DFT results

r2SCAN+rVV10 shifted to the HSE06 gap gives C12H8Cl2O9Pb2S2 (P-1) a refractive index at long wavelengths of 1.87, an electronic permittivity of 3.48, a refractive index at 589 nm of 1.92, a birefringence at long wavelengths of 0.337, a birefringence at 589 nm of 0.386 and a Abbe number of 21.
r2SCAN meta-GGA predicts that CoPd4Pt3 (C2/m) has a nearest neighbours (Co–Pd) of 2.68 Å, a nearest neighbours (Pd–Pt) of 2.70 Å and a nearest neighbours (Pt–Pt) of 2.73 Å.
r2SCAN+rVV10 predicts that a-GeSbTeSe (atomic ratio Ge:Sb:Te:Se = 22:20:33:25) (remark: a learned potential made the glass) has a density of 5.337 g/cm³, a Young's modulus of 21.059 GPa, a mean coordination of 2.693, a mean bond length of 2.688 Å and a formation energy of -0.060 eV/atom.
r2SCAN with HSE06 band edges gives yttrium incorporated on the magnesium sublattice (Y$_{\mathrm{Mg}}$) in rutile MgF$_2$ (in the growth environment that most promotes this defect) (remark: further charges may be stable) a formation energy with Fermi level at valence band top (charge +1) of -5.85 eV.
r2SCAN meta-GGA predicts that body-centered cubic Ta has a formation energy of 0.00 eV/atom.
r2SCAN+rVV10 gives RbTl$_2$YCl$_6$ (R3) an electron density of states mass of 2.9 m_e, an effective density of conduction states at 300 K of 1.2e+20 per cm³, a distance to the next conduction band of 0.23 eV, a hole mass of 4.5 m_e, a hole density of states mass of 4.6 m_e and an effective density of valence states at 300 K of 2.5e+20 per cm³.
r2SCAN meta-GGA gives Nb$_3$CSb (Cmcm) an interband ε2 (3 eV) of 15 and an interband ε2 (5 eV) of 12.
r2SCAN meta-GGA predicts that Ba$_2$AgZn$_3$Ge$_4$ (P$\bar{4}$m2) has a volume of 22.0 Å³/atom.
r2SCAN meta-GGA gives Sm$_4$O$_4$Se$_3$ (Amm2) (absolute temperature 600 K) a frequency below which heat is carried in 100 nm grains (50%) of 67 cm-1 and a frequency below which heat is carried in 100 nm grains (90%) of 372 cm-1.
r2SCAN meta-GGA gives Bi$_4$Fe$_3$ScO$_{12}$ (C2) a volume of 12.7 Å³/atom.
r2SCAN meta-GGA predicts that Pd$_8$Ge$_2$Bi (C2/m) has a permittivity at 633 nm (ε1) of -4.9 and a permittivity at 633 nm (ε2) of 17.
r2SCAN meta-GGA predicts that IrZn$_2$ (Cmcm) has a colour CIELAB (L*) of 78, a colour CIELAB (a*) of 1, a colour CIELAB (b*) of 6 and a colour CIELAB (C*) of 6.